Computed values

We ran LDA on tetragonal intermetallic Ni2CuAl (space group I4/mmm) and found that its volume is 11 Å³/atom.